## TaRhGe (Pnma)
r2SCAN, from the optical spectrum results
free-carrier plasma frequency ωp: 1.55 eV

## Cs₂Cu₃ZrF₁₂ (R-3m)
r2SCAN+U results
dNN(Cu–F): 1.90 Å
dNN(Zr–F): 2.02 Å
dNN(Cs–F): 3.12 Å